{"formula": "ordered In0.4Ga0.4Al0.2P", "sg": "R3m, no. 160", "xc": "PET-OMAD-S (machine-learned potential)", "lowest zone-centre optic mode frequency (negative when imaginary) [cm-1]": 40.10, "lattice thermal conductivity (κ_xx + κ_yy + κ_zz)/3 at 300 K [W m-1 K-1]": 27.04, "lattice thermal conductivity perpendicular to the c axis at 300 K [W m-1 K-1]": 31.05, "directionally averaged lattice thermal conductivity at 300 K without isotope scattering [W m-1 K-1]": 27.41}
{"formula": "P-3m1 TiSe2(0001) on I4/mcm CuAl2(110)", "xc": "r²SCAN+rVV10", "W_sep [J/m^2]": 0.79, "shortest nearest-neighbour distance across the interface [Å]": 2.44, "work function difference (film minus the substrate) [eV]": 1.03}
{"formula": "PdIn", "sg": "Pm-3m, no. 221", "case": "(111)-plane biaxial strain: +3%", "xc": "LAK", "mean atomic volume [Å^3/atom]": 20}
{"formula": "AgNiF4", "sg": "P21/c, no. 14", "xc": "r²SCAN+U", "m_e* at 5° from a [m_e]": 2.2, "m_e* along b [m_e]": 5.3, "electron effective mass at 5° from c* [m_e]": 10}
{"formula": "MnOF", "sg": "Imma, no. 74", "case": "at T = 600 K", "xc": "r²SCAN+U", "median mean free path of heat-carrying phonons [nm]": 10, "median speed of heat-carrying phonons [km s⁻¹]": 3.6, "median phonon lifetime (heat-carrying modes) [ps]": 2.4}
{"formula": "Co3WN4", "sg": "I-42m", "xc": "DFT (r2SCAN)", "modulus of rigidity [GPa]": 53, "Young modulus [GPa]": 141}
{"formula": "calcium scandium oxide", "sg": "Fd-3m, no. 227", "case": "at T = 600 K", "xc": "DFT (r2SCAN)", "median mean free path of heat-carrying phonons [nm]": 27, "median speed of heat-carrying phonons [km s⁻¹]": 4.1, "median phonon lifetime (heat-carrying modes) [ps]": 4.7}
{"formula": "BaAg2GeSi", "sg": "I4mm", "xc": "hybrid DFT (HSE06)", "density of states N(E) averaged over approximately E_F ± 0.2 eV [states/eV per atom]": 0.310}